Computed values

1. In$_2$GeS$_4$ in C2/m: r²SCAN+SOC (remark: The undoped crystal's own electrons and holes change the coefficient by 10 μV/K or more up to 10¹⁹ per cm³ at 900 K, and the second set's often at heavier doping and lower temperature too. Those values hang on the gap, and on giving electrons and holes the same relaxation time. r2SCAN usually makes a gap too narrow. HSE06 gives these bands a gap of 1.15 eV) electrical conductivity per relaxation time σ/τ of the undoped material in its most conductive direction at 600 K 0.0084 ×10¹⁸ per Ω m s, electrical conductivity per relaxation time σ/τ of the undoped material in its most conductive direction at 900 K 0.18 ×10¹⁸ per Ω m s, undoped conductivity-to-relaxation-time ratio in the second most conductive principal direction at 600 K 0.0065 ×10¹⁸ per Ω m s, undoped conductivity-to-relaxation-time ratio in the second most conductive principal direction at 900 K 0.15 ×10¹⁸ per Ω m s, undoped electrical conductivity over relaxation time along the third principal axis at 600 K 0.0029 ×10¹⁸ per Ω m s, undoped electrical conductivity over relaxation time along the third principal axis at 900 K 0.070 ×10¹⁸ per Ω m s
2. ordered GaSb$_{0.5}$P$_{0.5}$ in P-4m2: r²SCAN+SOC (remark: The undoped crystal's own electrons and holes change the coefficient by 10 μV/K or more up to 10¹⁸ per cm³ at 600 K and up to 10¹⁹ at 900 K, and the second set's often at heavier doping and lower temperature too. Those values, of which some even have their sign reversed, hang on the gap, and on giving electrons and holes the same relaxation time. r2SCAN usually makes a gap too narrow. HSE06 gives these bands a gap of 0.68 eV) intrinsic conductivity per unit relaxation time (σ/τ) at T = 300 K 0.00047 ×10¹⁸ per Ω m s, intrinsic conductivity per unit relaxation time (σ/τ) at T = 600 K 0.059 ×10¹⁸ per Ω m s, intrinsic conductivity per unit relaxation time (σ/τ) at T = 900 K 0.43 ×10¹⁸ per Ω m s
3. Ba$_2$MgSbAs in Cmc2$_1$: r²SCAN+SOC (remark: The undoped crystal's own electrons and holes change the coefficient by 10 μV/K or more up to 10¹⁸ per cm³ at 900 K, and the second set's often at heavier doping and lower temperature too. Those values hang on the gap, and on giving electrons and holes the same relaxation time. r2SCAN usually makes a gap too narrow. HSE06 gives these bands a gap of 1.24 eV) relaxation-time-normalized electrical conductivity of the undoped crystal parallel to the a axis at 600 K 0.00025 ×10¹⁸ per Ω m s, relaxation-time-normalized electrical conductivity of the undoped crystal parallel to the a axis at 900 K 0.014 ×10¹⁸ per Ω m s, intrinsic b-axis conductivity per unit relaxation time (σ$_b$/τ) at T = 600 K 8.4e-05 ×10¹⁸ per Ω m s, intrinsic b-axis conductivity per unit relaxation time (σ$_b$/τ) at T = 900 K 0.0046 ×10¹⁸ per Ω m s, σ$_c$/τ (undoped, 600 K) 9.1e-05 ×10¹⁸ per Ω m s, σ$_c$/τ (undoped, 900 K) 0.0055 ×10¹⁸ per Ω m s
4. BeCdSn$_2$As$_4$ in I-4: HSE06+SOC relaxation-time-normalized electrical conductivity of the undoped crystal parallel to the a axis at 600 K 0.0013 ×10¹⁸ per Ω m s, relaxation-time-normalized electrical conductivity of the undoped crystal parallel to the a axis at 900 K 0.035 ×10¹⁸ per Ω m s, σ$_c$/τ (undoped, 600 K) 0.00090 ×10¹⁸ per Ω m s, σ$_c$/τ (undoped, 900 K) 0.023 ×10¹⁸ per Ω m s
5. Bi$_2$Ge$_3$S$_6$ in C2/m: r²SCAN+SOC (remark: The undoped crystal's own electrons and holes change the coefficient by 10 μV/K or more up to 10¹⁸ per cm³ at 300 K, up to 10¹⁹ at 600 K and up to 10²⁰ at 900 K, and the second set's often at heavier doping and lower temperature too. Those values, of which some even have their sign reversed, hang on the gap, and on giving electrons and holes the same relaxation time. r2SCAN usually makes a gap too narrow. HSE06 gives these bands a gap of 0.38 eV) electrical conductivity per relaxation time σ/τ of the undoped material in its most conductive direction at 300 K 0.061 ×10¹⁸ per Ω m s, electrical conductivity per relaxation time σ/τ of the undoped material in its most conductive direction at 600 K 0.79 ×10¹⁸ per Ω m s, electrical conductivity per relaxation time σ/τ of the undoped material in its most conductive direction at 900 K 2.3 ×10¹⁸ per Ω m s, undoped conductivity-to-relaxation-time ratio in the second most conductive principal direction at 300 K 0.058 ×10¹⁸ per Ω m s, undoped conductivity-to-relaxation-time ratio in the second most conductive principal direction at 600 K 0.55 ×10¹⁸ per Ω m s, undoped conductivity-to-relaxation-time ratio in the second most conductive principal direction at 900 K 1.4 ×10¹⁸ per Ω m s
6. Tc$_2$P$_3$ in C2/m: HSE06+SOC undoped electrical conductivity over relaxation time along the third principal axis at 300 K 69 ×10¹⁸ per Ω m s, undoped electrical conductivity over relaxation time along the third principal axis at 600 K 69 ×10¹⁸ per Ω m s, undoped electrical conductivity over relaxation time along the third principal axis at 900 K 71 ×10¹⁸ per Ω m s
7. Ca$_2$Sb$_2$S$_5$ in P2$_1$/c: r²SCAN+SOC electrical conductivity per relaxation time σ/τ of the undoped material in its most conductive direction at 900 K 0.00071 ×10¹⁸ per Ω m s, undoped conductivity-to-relaxation-time ratio in the second most conductive principal direction at 900 K 0.00034 ×10¹⁸ per Ω m s, undoped electrical conductivity over relaxation time along the third principal axis at 900 K 3.1e-06 ×10¹⁸ per Ω m s
8. Hf$_2$TlC MAX phase: HSE06+SOC intrinsic conductivity per unit relaxation time (σ/τ) at T = 300 K 360 ×10¹⁸ per Ω m s, intrinsic conductivity per unit relaxation time (σ/τ) at T = 600 K 360 ×10¹⁸ per Ω m s, intrinsic conductivity per unit relaxation time (σ/τ) at T = 900 K 370 ×10¹⁸ per Ω m s
9. SrYAgTe$_2$S in Cmcm: r²SCAN+SOC (remark: The undoped crystal's own electrons and holes change the coefficient by 10 μV/K or more up to 10¹⁸ per cm³ at 900 K, and the second set's often at heavier doping and lower temperature too. Those values hang on the gap, and on giving electrons and holes the same relaxation time. r2SCAN usually makes a gap too narrow. HSE06 gives these bands a gap of 1.39 eV) relaxation-time-normalized electrical conductivity of the undoped crystal parallel to the a axis at 600 K 0.00019 ×10¹⁸ per Ω m s, relaxation-time-normalized electrical conductivity of the undoped crystal parallel to the a axis at 900 K 0.012 ×10¹⁸ per Ω m s, intrinsic b-axis conductivity per unit relaxation time (σ$_b$/τ) at T = 600 K 0.00012 ×10¹⁸ per Ω m s, intrinsic b-axis conductivity per unit relaxation time (σ$_b$/τ) at T = 900 K 0.0070 ×10¹⁸ per Ω m s, σ$_c$/τ (undoped, 600 K) 4.4e-05 ×10¹⁸ per Ω m s, σ$_c$/τ (undoped, 900 K) 0.0024 ×10¹⁸ per Ω m s
10. BiMgO$_3$ in Pnma: r²SCAN+SOC (remark: The undoped crystal's own electrons and holes change the coefficient by 10 μV/K or more up to 10²¹ per cm³ at 300 K, up to 10²¹ at 600 K and up to 10²¹ at 900 K, and the second set's often at heavier doping and lower temperature too. Those values hang on the overlap, and on giving electrons and holes the same relaxation time. r2SCAN can close a real gap. HSE06 gives these bands no gap) intrinsic conductivity per unit relaxation time (σ/τ) at T = 300 K 38 ×10¹⁸ per Ω m s, intrinsic conductivity per unit relaxation time (σ/τ) at T = 600 K 49 ×10¹⁸ per Ω m s, intrinsic conductivity per unit relaxation time (σ/τ) at T = 900 K 54 ×10¹⁸ per Ω m s
11. SrSn3Te4 in P4/mmm: r²SCAN+SOC (remark: The undoped crystal's own electrons and holes change the coefficient by 10 μV/K or more up to 10¹⁸ per cm³ at 600 K and up to 10¹⁹ at 900 K, and the second set's often at heavier doping and lower temperature too. Those values hang on the gap, and on giving electrons and holes the same relaxation time. r2SCAN usually makes a gap too narrow. HSE06 gives these bands a gap of 0.29 eV) intrinsic conductivity per unit relaxation time (σ/τ) at T = 300 K 0.045 ×10¹⁸ per Ω m s, intrinsic conductivity per unit relaxation time (σ/τ) at T = 600 K 0.57 ×10¹⁸ per Ω m s, intrinsic conductivity per unit relaxation time (σ/τ) at T = 900 K 2.2 ×10¹⁸ per Ω m s
12. ordered GaSb$_{0.5}$As$_{0.5}$ in I-42d: HSE06+SOC relaxation-time-normalized electrical conductivity of the undoped crystal parallel to the a axis at 600 K 0.00020 ×10¹⁸ per Ω m s, relaxation-time-normalized electrical conductivity of the undoped crystal parallel to the a axis at 900 K 0.010 ×10¹⁸ per Ω m s, σ$_c$/τ (undoped, 600 K) 0.00021 ×10¹⁸ per Ω m s, σ$_c$/τ (undoped, 900 K) 0.010 ×10¹⁸ per Ω m s
13. Ba2Zn2O2TeSe in P3m1: r²SCAN+SOC relaxation-time-normalized electrical conductivity of the undoped crystal parallel to the a axis at 600 K 4.4e-05 ×10¹⁸ per Ω m s, relaxation-time-normalized electrical conductivity of the undoped crystal parallel to the a axis at 900 K 0.0037 ×10¹⁸ per Ω m s, σ$_c$/τ (undoped, 600 K) 2.7e-06 ×10¹⁸ per Ω m s, σ$_c$/τ (undoped, 900 K) 0.00017 ×10¹⁸ per Ω m s
14. In3AlAs4 in P-43m: HSE06+SOC intrinsic conductivity per unit relaxation time (σ/τ) at T = 600 K 0.00045 ×10¹⁸ per Ω m s, intrinsic conductivity per unit relaxation time (σ/τ) at T = 900 K 0.017 ×10¹⁸ per Ω m s
15. lead palladium oxide (PbPdO$_2$) in Imma: r²SCAN+SOC (remark: The undoped crystal's own electrons and holes change the coefficient by 10 μV/K or more up to 10¹⁹ per cm³ at 300 K, up to 10²⁰ at 600 K and up to 10²⁰ at 900 K, and the second set's often at heavier doping and lower temperature too. Those values hang on the overlap, and on giving electrons and holes the same relaxation time. r2SCAN can close a real gap. HSE06 gives these bands a gap of 0.94 eV) σ$_c$/τ (undoped, 300 K) 1.2 ×10¹⁸ per Ω m s, σ$_c$/τ (undoped, 600 K) 3.4 ×10¹⁸ per Ω m s, σ$_c$/τ (undoped, 900 K) 6.6 ×10¹⁸ per Ω m s
16. ordered GeTe$_{0.875}$Se$_{0.125}$ in R3m: HSE06+SOC relaxation-time-normalized electrical conductivity of the undoped crystal parallel to the a axis at 300 K 8.7e-05 ×10¹⁸ per Ω m s, relaxation-time-normalized electrical conductivity of the undoped crystal parallel to the a axis at 600 K 0.041 ×10¹⁸ per Ω m s, relaxation-time-normalized electrical conductivity of the undoped crystal parallel to the a axis at 900 K 0.46 ×10¹⁸ per Ω m s, σ$_c$/τ (undoped, 300 K) 0.00015 ×10¹⁸ per Ω m s, σ$_c$/τ (undoped, 600 K) 0.052 ×10¹⁸ per Ω m s, σ$_c$/τ (undoped, 900 K) 0.48 ×10¹⁸ per Ω m s
17. Bi$_2$OSe$_2$ in Cmc2$_1$: r²SCAN+SOC (remark: The undoped crystal's own electrons and holes change the coefficient by 10 μV/K or more up to 10¹⁸ per cm³ at 600 K and up to 10¹⁹ at 900 K, and the second set's often at heavier doping and lower temperature too. Those values, of which some even have their sign reversed, hang on the gap, and on giving electrons and holes the same relaxation time. r2SCAN usually makes a gap too narrow. HSE06 gives these bands a gap of 0.79 eV) σ$_c$/τ (undoped, 300 K) 9.3e-06 ×10¹⁸ per Ω m s, σ$_c$/τ (undoped, 600 K) 0.0088 ×10¹⁸ per Ω m s, σ$_c$/τ (undoped, 900 K) 0.11 ×10¹⁸ per Ω m s
18. InAsS3 in Cmc21: r²SCAN+SOC (remark: The undoped crystal's own electrons and holes change the coefficient by 10 μV/K or more up to 10¹⁸ per cm³ at 900 K, and the second set's often at heavier doping and lower temperature too. Those values hang on the gap, and on giving electrons and holes the same relaxation time. r2SCAN usually makes a gap too narrow. HSE06 gives these bands a gap of 1.48 eV) relaxation-time-normalized electrical conductivity of the undoped crystal parallel to the a axis at 600 K 0.00042 ×10¹⁸ per Ω m s, relaxation-time-normalized electrical conductivity of the undoped crystal parallel to the a axis at 900 K 0.030 ×10¹⁸ per Ω m s, intrinsic b-axis conductivity per unit relaxation time (σ$_b$/τ) at T = 600 K 5e-05 ×10¹⁸ per Ω m s, intrinsic b-axis conductivity per unit relaxation time (σ$_b$/τ) at T = 900 K 0.0032 ×10¹⁸ per Ω m s, σ$_c$/τ (undoped, 600 K) 6.7e-05 ×10¹⁸ per Ω m s, σ$_c$/τ (undoped, 900 K) 0.0043 ×10¹⁸ per Ω m s
19. HoCuPb in P6$_3$mc: r²SCAN+SOC (remark: The undoped crystal's own electrons and holes change the coefficient by 10 μV/K or more up to 10²⁰ per cm³ at 300 K, up to 10²⁰ at 600 K and up to 10²¹ at 900 K, and the second set's often at heavier doping and lower temperature too. Those values, of which some even have their sign reversed, hang on the overlap, and on giving electrons and holes the same relaxation time. r2SCAN can close a real gap. In the DFT code and without spin-orbit coupling, HSE06 gives these bands no gap) relaxation-time-normalized electrical conductivity of the undoped crystal parallel to the a axis at 300 K 98 ×10¹⁸ per Ω m s, relaxation-time-normalized electrical conductivity of the undoped crystal parallel to the a axis at 600 K 97 ×10¹⁸ per Ω m s, relaxation-time-normalized electrical conductivity of the undoped crystal parallel to the a axis at 900 K 96 ×10¹⁸ per Ω m s, σ$_c$/τ (undoped, 300 K) 34 ×10¹⁸ per Ω m s, σ$_c$/τ (undoped, 600 K) 35 ×10¹⁸ per Ω m s, σ$_c$/τ (undoped, 900 K) 37 ×10¹⁸ per Ω m s
20. Y$_3$CuO$_6$ in P-1: r²SCAN+SOC (remark: The undoped crystal's own electrons and holes change the coefficient by 10 μV/K or more up to 10¹⁸ per cm³ at 900 K, and the second set's often at heavier doping and lower temperature too. Those values hang on the gap, and on giving electrons and holes the same relaxation time. r2SCAN usually makes a gap too narrow. HSE06 gives these bands a gap of 2.26 eV) electrical conductivity per relaxation time σ/τ of the undoped material in its most conductive direction at 600 K 0.00068 ×10¹⁸ per Ω m s, electrical conductivity per relaxation time σ/τ of the undoped material in its most conductive direction at 900 K 0.037 ×10¹⁸ per Ω m s, undoped conductivity-to-relaxation-time ratio in the second most conductive principal direction at 600 K 9.8e-05 ×10¹⁸ per Ω m s, undoped conductivity-to-relaxation-time ratio in the second most conductive principal direction at 900 K 0.0064 ×10¹⁸ per Ω m s, undoped electrical conductivity over relaxation time along the third principal axis at 600 K 4.8e-05 ×10¹⁸ per Ω m s, undoped electrical conductivity over relaxation time along the third principal axis at 900 K 0.0032 ×10¹⁸ per Ω m s
21. BaCuScSe$_3$ in Cmcm: r²SCAN+SOC (remark: The undoped crystal's own electrons and holes change the coefficient by 10 μV/K or more up to 10¹⁸ per cm³ at 900 K, and the second set's often at heavier doping and lower temperature too. Those values hang on the gap, and on giving electrons and holes the same relaxation time. r2SCAN usually makes a gap too narrow. HSE06 gives these bands a gap of 1.37 eV) intrinsic conductivity per unit relaxation time (σ/τ) at T = 600 K 0.0013 ×10¹⁸ per Ω m s, intrinsic conductivity per unit relaxation time (σ/τ) at T = 900 K 0.035 ×10¹⁸ per Ω m s
22. ZnAlSbTe in R3m: r²SCAN+SOC intrinsic conductivity per unit relaxation time (σ/τ) at T = 900 K 0.00057 ×10¹⁸ per Ω m s
23. Ba$_2$Sb$_2$O$_2$Se$_3$ in C2/m: r²SCAN+SOC (remark: The undoped crystal's own electrons and holes change the coefficient by 10 μV/K or more up to 10¹⁸ per cm³ at 900 K, and the second set's often at heavier doping and lower temperature too. Those values hang on the gap, and on giving electrons and holes the same relaxation time. r2SCAN usually makes a gap too narrow. HSE06 gives these bands a gap of 1.39 eV) electrical conductivity per relaxation time σ/τ of the undoped material in its most conductive direction at 600 K 0.00042 ×10¹⁸ per Ω m s, electrical conductivity per relaxation time σ/τ of the undoped material in its most conductive direction at 900 K 0.028 ×10¹⁸ per Ω m s, undoped conductivity-to-relaxation-time ratio in the second most conductive principal direction at 600 K 0.00019 ×10¹⁸ per Ω m s, undoped conductivity-to-relaxation-time ratio in the second most conductive principal direction at 900 K 0.012 ×10¹⁸ per Ω m s, undoped electrical conductivity over relaxation time along the third principal axis at 600 K 3.5e-05 ×10¹⁸ per Ω m s, undoped electrical conductivity over relaxation time along the third principal axis at 900 K 0.0021 ×10¹⁸ per Ω m s
24. BaAs$_2$ in Pc: r²SCAN+SOC (remark: The undoped crystal's own electrons and holes change the coefficient by 10 μV/K or more up to 10¹⁹ per cm³ at 600 K and up to 10²⁰ at 900 K, and the second set's often at heavier doping and lower temperature too. Those values, of which some even have their sign reversed, hang on the gap, and on giving electrons and holes the same relaxation time. r2SCAN usually makes a gap too narrow. HSE06 gives these bands a gap of 0.82 eV) intrinsic conductivity per unit relaxation time (σ/τ) at T = 300 K 0.00010 ×10¹⁸ per Ω m s, intrinsic conductivity per unit relaxation time (σ/τ) at T = 600 K 0.045 ×10¹⁸ per Ω m s, intrinsic conductivity per unit relaxation time (σ/τ) at T = 900 K 0.41 ×10¹⁸ per Ω m s